Simulation summary

According to rVV10, YFeC2 in P4/nmm has a density of states N(E) averaged over approximately EF ± 0.2 eV of 0.525 states/eV per atom, a spin polarisation near the Fermi level of -49.67 %, a VRH shear modulus G of 84.18 GPa, an E_VRH of 216.5 GPa, a C11 of 270.6 GPa and a C12 of 147.0 GPa.
At the r2SCAN level, Ca2CoIr3 in R-3m, rhombohedral shows an interband ε2 at 3 eV of 11 and an interband ε2 at 5 eV of 6.1.
According to r2SCAN+rVV10, CuMnInTe3 in Cm, monoclinic has an elastic tensor component C11 of 79.1 GPa, an elastic tensor component C12 of 29.1 GPa, an elastic tensor component C13 of 36.0 GPa, an elastic tensor component C22 of 75.1 GPa, an elastic tensor component C23 of 38.4 GPa and an elastic tensor component C33 of 71.2 GPa.
According to r2SCAN, BaTa2N4 in Cc, monoclinic has a highest linear electro-optical (Pockels) coefficient of 4.38 pm/V, a max. electro-optic FOM (n³r) of 47.0 pm/V and a largest n³r divided by the dielectric constant along the field of 4.14 pm/V.